vacancy-ordered double perovskite Cs2PdCl6 (space group Fm-3m)
functional: DFT (PBE)
unit-cell volume: 1178 Å³
number of atoms in the cell: 36